First-principles data

monoclinic ZrO2, (O_i + Si_Zr) complex by HSE (remark: shallow levels aren't counted) → minimum stable charge -2 e